Computed values

| compound | symmetry | system | method | remark | result |
|---|---|---|---|---|---|
| TiPt4Al | Cmmm | +2% biaxial strain in the (001) plane | r2SCAN | - | near-Fermi-level density of states (DOS, window half-width ≈ 0.2 eV) 0.401 states/eV per atom; energy relative to the unstrained structure 6.522 meV/atom; average in-plane stress (tensile positive) 3.319 GPa |
| monoclinic Na2CeSnCl8 | P2/m, no. 10 | - | r2SCAN+rVV10 | - | 5d orbital population per Ce atom (occupied states) 1.6; 4f orbital population per Ce atom (occupied states) 1.1; 5s orbital population per Sn atom (occupied states) 1.6; DOS-weighted average of E − E_F over occupied Sn 5s states -5.76 eV; 5p orbital population per Sn atom (occupied states) 1.4 |
| Pt3Co5Pd2 | P3m1 | - | PBEsol+DMFT | - | highest long-lived on-site d-electron moment in the paramagnetic (PM) phase 1.814 μB; largest instantaneous d-shell magnetic moment 1.976 μB |
| triclinic C9H3BCl4F2N2 | P-1, no. 2 | under 3 GPa pressure | rVV10 | - | calculated min. direct gap 1.415 eV |
| hexagonal LuCuIn | P-62m, no. 189 | - | r2SCAN | metallic, and in good metals electrons carry most of the heat | electron thermal conductivity k_e at 300 K (WF law) 34 W/(m·K); K/G 1.87; v_l 3.95 km/s; transverse wave speed c_T 2.20 km/s; average sound velocity 2.45 km/s; characteristic Debye temperature Θ 270 K; minimum lattice thermal conductivity κ_min 0.63 W/(m·K) |
| triclinic C8H6N2O2S4 | P-1, no. 2 | under 1.5 GPa pressure | r2SCAN-L | - | directionally averaged hole effective mass (harmonic mean) 0.743 m0 |
| tetragonal La2IrAl8 | P4/mmm, no. 123 | - | r2SCAN | - | ε_2^inter(3 eV) 14; ε_2^inter(5 eV) 8.0 |
| tetragonal Ru4IrRhSi2 | P-4m2, no. 115 | - | r2SCAN | - | calculated band gap 0.00 eV |